V2B2O5 (P21); r²SCAN+U; magnetic moment: 0.00 μB per formula unit
ScBaTlBr6 (Pc); r²SCAN+rVV10; total magnetic moment: 0.00 μB per formula unit
hexagonal Pd2Ge (P-62m); r2SCAN meta-GGA; net moment: 0.00 μB/formula unit
PbSb2O6-type strontium metaantimonate; r²SCAN+U; magnetic moment: 0.00 μB/formula unit